formula, space group, theory, magnetic moment [μB/formula unit]
orthorhombic CeCa2O4, "Pbam, orthorhombic", r2SCAN, 0.00
monoclinic Ti5S2, "C2/c, monoclinic", r2SCAN, 0.00